Calculated properties

## β-PdZn (P4/mmm)
PET-OMAD-S (machine-learned potential) results
unit cell volume: 27.41 Å³
number of atoms in the cell: 2

## Al2GeO2 (I4/mmm)
r²SCAN results
unit cell volume: 133.7 Å³
number of atoms in the cell: 10

## ScNb2Pd (Pmma)
r²SCAN results
unit cell volume (Z = 8): 574.4 Å³
volume per atom: 17.95 Å³

## Au2Be3 (I4/mmm)
r²SCAN results
unit cell volume (Z = 2): 124.2 Å³

## IrP3O9 (Cc)
r²SCAN results
unit cell volume (Z = 12): 1886 Å³

## YPt2Si2 (P4/nmm)
PBEsol results
unit cell volume: 168.8 Å³
number of formula units Z: 2

## Sr2FeUO6 (P2_1/c)
r2SCAN+U results
unit cell volume: 281.0 Å³
number of formula units Z: 2

## BaAuP (P6_3/mmc)
HSE06 results
unit cell volume (6 atoms): 153.7 Å³